formula; symmetry; theory; result
EuBi2O6; P-31m; r2SCAN meta-GGA; states at Fermi level with spin-orbit coupling 0.37 per eV per atom
LaZrGa; P4/nmm; r2SCAN meta-GGA; "field gradient Vzz (La) 6.75 ×10²¹ V/m²; field gradient's asymmetry (La) 0.00; quadrupole coupling size (La) 33.6 MHz; highest NQR line (La) 7.21 MHz; field gradient Vzz (Zr) -0.76 ×10²¹ V/m²; field gradient's asymmetry (Zr) 0.00"